Simulation summary

Crystal & Space group & Method & Result \\
\hline
CaBe2Ge2-type GdIr2Si2 & - & DFT (PBEsol) & current-weighted MFP at 300 K 3.7 nm; unsigned degree of spin polarization of the electric current 0.0 % \\
Au1 Eu1 Ge1 & Imm2, #44 & DFT (PBEsol) & current-weighted MFP at 300 K 8.1 nm; current polarization (j_maj − j_min)/(j_maj + j_min) 2 % \\